Computed values

1. calcium copper arsenide CaCuAs (P4/nmm): HSE06, on r2SCAN's cells HSE06 bandgap pressure coefficient dE_g/dP -29.6 meV per GPa, HSE06 hydrostatic gap deformation potential ∂E$_{g}$/∂ln V 2.10 eV
2. hafnium zirconium tin sulfide HfZrSnS$_{6}$ (Cm): HSE06+D3(BJ) orientationally averaged effective hole mass (harmonic average) 0.586 mₑ, G$_{VRH}$ 28.06 GPa, E$_{Hill}$ 69.36 GPa, max. Γ phonon freq. (computed cell) 353.4 cm^-1, mixing energy relative to Hf$_{2}$SnS$_{6}$ and Zr$_{2}$SnS$_{6}$ in the C2/m structure 0.223 meV/atom, Poisson's ratio (Hill) 0.236
3. CrVGeC (P$\bar{3}$m1): DFT (r2SCAN) orbital-resolved DOS at E$_{F}$ for V 3d (eV⁻¹ per V atom) 1.09, orbital-resolved DOS at E$_{F}$ for Cr 3d (eV⁻¹ per Cr atom) 0.62, orbital-resolved DOS at E$_{F}$ for Ge 4s (eV⁻¹ per Ge atom) 0.021, orbital-resolved DOS at E$_{F}$ for Ge 4p (eV⁻¹ per Ge atom) 0.23, orbital-resolved DOS at E$_{F}$ for C 2p (eV⁻¹ per C atom) 0.058
4. Hf-Ta-Mo compound HfTaMo$_{2}$ (P4/mmm): DFT (r2SCAN) σ$_{abs}$/V for a small spherical nanoparticle in water at λ = 400–700 nm 16 μm²/μm³, σ$_{abs}$/V for a small spherical nanoparticle in water at λ = 700–1350 nm 3.5 μm²/μm³
5. Pb$_{2}$SrO$_{2}$I$_{2}$ (C2/m), ε$_{biax}$ = +3% in the (001) plane, all other strains zero: r2SCAN+rVV10 strain energy 11.85 meV/atom, ⟨σ$_{∥}$⟩ (tension positive) 2.086 GPa
6. Pd$_{2}$Ni$_{2}$Ti$_{2}$ZrAs$_{4}$ (Pm): HSE06 with spin–orbit coupling undoped Seebeck coefficient at room temperature -3 μV/K, undoped Seebeck coefficient at 600 K -1 μV/K, undoped Seebeck coefficient at 900 K 1 μV/K
7. titanium(III) oxybromide (Pmmn): DFT (LDA) net magnetization 0.00 μ_B/atom
8. ordered MoS$_{0.5}$Te$_{1.5}$ (P$\bar{3}$m1), (0001) plane strained biaxially by -3%: PBEsol+DMFT largest persistent d-electron local moment in the paramagnet 0.058 μ_B, instantaneous d-shell moment (maximum over sites) 1.765 μ_B
9. NiV$_{5}$P$_{6}$O$_{24}$ (P1): r2SCAN+U hole mass m$_{h}$ at 5° off the b-axis 9.0 mₑ
10. Ac5As2O10Cl (C2/m): hybrid DFT (HSE06) calculated smallest direct band-gap energy E$_{g}$,dir 4.74 eV, calculated E$_{g}$ (with SOC) 4.68 eV, calculated lowest direct energy gap with spin–orbit effects 4.74 eV
11. LaBiO2Cl2 (P4mm): DFT (r2SCAN) distance between the nearest bismuth and oxygen atoms 2.31 Å, distance between the nearest lanthanum and oxygen atoms 2.41 Å, distance between the nearest lanthanum and chlorine atoms 3.07 Å
12. Fe13Ge3 (Pm-3m), Mo substituting for Ge, 1 in 6: r2SCAN+rVV10 (remark: doubtful) density of states N(E) averaged over approximately E$_{F}$ ± 0.4 eV 0.613 states/eV per atom, spin polarization P close to the Fermi level -37.72 %, total magnetization of the cell 64.68 μ_B, largest single-site spin moment (m$_{max}$) 2.885 μ_B
13. Sc$_{2}$CF$_{2}$ (P$\bar{3}$m1): diffusion Monte Carlo on cohesion (with LDA's fixed nodes, against r2SCAN+rVV10) DMC correction to E$_{coh}$ -0.28 eV atom⁻¹
14. CIN (R3m), at 2 GPa: r2SCAN+D3(BJ) orientationally averaged effective hole mass (harmonic average) 2.588 mₑ
15. magnesium manganese selenide MgMn$_{3}$Se$_{4}$ (Pmn2$_{1}$): r2SCAN+rVV10 modulus of rigidity (G) 14.1 GPa, tensile modulus 39.0 GPa, Poisson's ratio (μ) 0.38, density 4.18 g cm⁻³, hydrostatic bulk modulus 53.6 GPa, universal anisotropy index A^U 0.09
16. non-crystalline Nb$_{0.57}$Pb$_{0.22}$Ba$_{0.21}$O$_{x}$: r2SCAN+rVV10 (remark: a learned potential made the glass) density 5.511 g cm⁻³, tensile modulus 44.397 GPa, average cation coordination number 5.981, mean nearest-neighbour bond distance 2.295 Å, formation energy per atom -2.764 eV atom⁻¹
17. Al$_{5}$Ga$_{2}$As$_{2}$Sb$_{5}$ (R3m), uniaxial strain ∥ [0001]: +2.4%, transverse dimensions constant: Hartree-Fock calculated E$_{g}$^dir 6.020 eV
18. MgV2O4 (I41/a), (110) surface, ending in half a plane of Mg over V2O4, pattern: 2 of 2 that end so: r2SCAN+U outward relaxation of surface Mg atoms relative to the slab center -0.89 Å
19. calcium lead zirconium oxide CaPbZr$_{2}$O$_{6}$ (Pmc2$_{1}$): r2SCANh (remark: without LO-TO splitting) ω$_{max}$(Γ) 789 cm^-1
20. rhenium (0001)/ML α-In$_{2}$Se$_{3}$ (octahedral indium down) contact: r2SCAN+rVV10 (remark: the sheet didn't stay whole) W$_{ad}$ (unrelaxed) 2.620 J m-2, interlayer distance 2.11 Å, WF of the contact 5.208 eV, vacuum-level shift ΔE$_{vac}$ upon sheet adsorption -0.912 eV
21. Sc$_{4}$La$_{2}$Sb$_{2}$S (Cm), fixed La$_{2}$Sc$_{4}$As$_{2}$S cell: HSE12s density of states N(E) averaged over approximately E$_{F}$ ± 0.2 eV 0.707 states/eV per atom
22. indium nitride (10$\bar{1}$0) (P6$_{3}$mc)/silicon (110) (Fd$\bar{3}$m) heterostructure: r2SCAN+rVV10 with HSE06 band edges VBM of the film relative to the substrate -1.10 eV, CBM of the film relative to the substrate -1.53 eV
23. La-Mn-Al compound La$_{2}$MnAl$_{3}$ (P6$_{3}$/mmc): DFT (r2SCAN) atomic volume 22.4 Å³ per atom
24. olivine-type HoNaGeO$_{4}$, (101) face, outermost layer half a layer of Na, subsurface 3 O: DFT (r2SCAN) γ$_{surf}$ 1.08 J m-2
25. vanadium nickel silicide V$_{2}$NiSi$_{2}$ (Immm), fixed Nb$_{2}$NiSi$_{2}$ cell: DFT (r2SCAN) minimum optical phonon frequency ω$_{min}$ at the Γ point (imaginary modes negative) 66.88 cm^-1
26. wolframite-type gallium orthoniobate, (010) face, 16.7 Å thick: hybrid DFT (HSE06) calculated energy band gap 4.51 eV
27. K3SrCe2O6 (C2/m): r2SCAN+U atomic volume 17.7 Å³ per atom
28. strontium tin oxide Sr$_{6}$SnO$_{8}$ (Fm$\bar{3}$m): DFT (r2SCAN) a-axis lattice constant 10.13 Å, density 4.929 g cm⁻³, average nearest-neighbor distance 2.347 Å
29. GdHBr$_{2}$ (P6$_{3}$/mmc): r2SCAN+rVV10 shifted to the HSE06 gap direct absorption onset at α = 1 μm⁻¹ 4.72 eV, calculated optical absorption onset relative to E$_{g}$ 0.12 eV, direct absorption onset at α = 10 μm⁻¹ 5.34 eV, α$_{dir}$(589 nm) 0.00 per μm, photovoltaic efficiency limit of a 0.5 μm film from direct optical transitions 0.0 %
30. Sr2ZnP2 (Cmc21), Li on Sr's site, site 4a at 0 0.03 0, in the growth that favours it most: r2SCAN+rVV10 with HSE06 band edges defect formation energy at mid-gap 0.63 eV
31. Ni-Ag-Zn compound Ni$_{2}$AgZn (P4/mmm): DFT-PBEsol bulk modulus K 166 GPa
32. Sr$_{8}$As$_{2}$N$_{3}$ (C2/m): r2SCAN+rVV10 E$_{f}$ -0.93 eV atom⁻¹